DFT results

gallium monophosphide by r2SCAN -> mean onsite force constant of the gallium atoms 172 N/m, mean onsite force constant of the phosphorus atoms 206 N/m
tetragonal AgCuCdSnSe4 (space group I-4), 119Sn Mössbauer spectrum by r2SCAN+rVV10 -> δIS (Sn, rel. to CaSnO3 or SnO2) 1.82 mm/s, Sn quadrupole splitting -0.12 mm/s, electric field gradient Vzz at Sn 1.47 ×10²¹ V/m², tin electric field gradient (EFG) asymmetry parameter 0.00